We ran r²SCAN on Sr$_{4}$Zr$_{3}$TiO$_{12}$ (#2) and found that its elastic stiffness C11 is 281 GPa, its elastic stiffness C12 is 112 GPa, its elastic stiffness C13 is 107 GPa, its elastic stiffness C22 is 270 GPa, its elastic stiffness C23 is 101 GPa and its elastic stiffness C33 is 295 GPa.

We ran r²SCAN with HSE06 band edges on a vacancy on the O sublattice in Na$_{2}$Te$_{2}$O$_{5}$ (#15) (Wyckoff position 8f (0.25, 0.25, 0.37), at the chemical potential limit most favorable to the defect) (remark: further charges may be stable) and found that its E$_{f}$(q = +2, E$_{F}$ = E$_{VBM}$) is -2.24 eV, its E$_{f}$(q = +1, E$_{F}$ = E$_{VBM}$) is -0.32 eV and its E$_{f}$(q = 0, E$_{F}$ = E$_{VBM}$) is 1.37 eV.